DFT results

[r2SCAN+rVV10] monoclinic CuCo4Pd2Te12 in C2/m: volume of the conventional unit cell = 848.2 Å³, number of formula units Z = 2, volume per atom = 22.32 Å³